{"formula": "rhombohedral BiSbAs2", "sg": "R3m, #160", "case": "uniaxially strained by +0.5% along [1-100]", "xc": "LDA", "average DOS within approximately ±0.2 eV of the Fermi level [states/eV per atom]": 0.206, "⟨v_F⟩ [10⁵ m/s]": 5.364, "strain energy per atom [meV per atom]": 0.141, "uniaxial stress σ (positive in tension) [GPa]": 0.372}
{"formula": "orthorhombic La4PdGe", "sg": "Pmmn, #59", "xc": "r2SCAN", "Ge 4s orbital occupancy per atom": 1.3, "occupied Ge 4s band centre relative to E_F [eV]": -8.12, "Ge 4p orbital occupancy per atom": 2.8, "occupied Ge 4p band centre relative to E_F [eV]": -2.07}
{"formula": "orthorhombic Ca3Ti2O7", "sg": "Pbcn, #60", "xc": "r2SCAN shifted to the HSE06 gap", "static index of refraction (electronic only)": 2.10, "ion-clamped dielectric constant": 4.41, "refractive index at 589 nm": 2.16, "optical anisotropy Δn in the long-wavelength limit": 0.044, "Δn(589 nm)": 0.048, "V-number": 24, "experiment": "Ca3Ti2O7 (Cmc21): refractive index = 2.16 (at 589 nm, least principal value)"}
{"formula": "tetragonal CoPdAl2", "sg": "P4/mmm, #123", "xc": "r2SCAN", "closest Co–Al contact distance [Å]": 2.57, "closest Pd–Al contact distance [Å]": 2.57}